[DFT-r2SCAN] YMn₄Si₂ in Cmmm: Bader partial charge averaged over Y sites = 1.68 e, Bader partial charge averaged over Mn sites = 0.11 e, Bader partial charge averaged over Si sites = -1.05 e